DFT results

Measurements on unstrained MgO (rock salt, Fm-3m) find a band gap of 7.7 eV.
Q: What does GW (G0W0@PBE) give for MgO (under biaxial strain of +2% in the (111) plane, other dimensions fixed)?
A: The theoretical band gap Eg is 6.6 eV.